Calculated properties

ScRuAl₅ (P4/mmm, No. 123); r²SCAN; lattice constant a: 4.203 Å; lattice constant c: 6.712 Å
C₁₄H₁₄MnN₁₀ (P-1, No. 2); r2SCAN+rVV10; electrons per atom (filled shells, Mn 3d): 5.2; band centre from the valence band top (filled shells, Mn 3d): -2.08 eV; electrons per atom (filled shells, C 2p): 2.6; band centre from the valence band top (filled shells, C 2p): -5.98 eV; electrons per atom (filled shells, N 2p): 3.3; band centre from the valence band top (filled shells, N 2p): -5.34 eV